Calculations on the yttrium copper silicide YCu2Si2 in #139 with PBEsol yield a unit cell volume (Z = 2) of 152.6 Å³. With r2SCAN+U, we obtain for the calcium manganese oxide CaMn4O5 in #87 a unit cell volume of 229.6 Å³ and a number of atoms in the cell of 20. With PBE+D3, we obtain for the cadmium chloride CdCl2 in #166 a unit cell volume (hexagonal axes, Z = 3) of 228.8 Å³. Calculations on Ag3VSSe3 in #160 with PET-OMAD-S+D3(BJ) (machine-learned potential) yield a unit cell volume (hexagonal axes, Z = 3) of 601.2 Å³ and a volume per atom of 25.05 Å³. Calculations on the cesium sodium aluminum hydride Cs2NaAlH6 in #225 with PET-MAD-S 1.6+D3(BJ) (machine-learned potential) yield a unit cell volume (Z = 4) of 619.0 Å³. Calculations on 3R-NbSe2 with PBE+D3(BJ) yield a unit cell volume (hexagonal axes, Z = 3) of 187.7 Å³ and a volume per atom of 20.86 Å³. Calculations on PdAuIn intermetallic in #74 with PBEsol yield a unit cell volume of 243.3 Å³ and a number of atoms in the cell of 12. With optB88-vdW, we obtain for NbZn2Sn intermetallic in #123 a unit cell volume of 69.28 Å³ and a number of atoms in the cell of 4.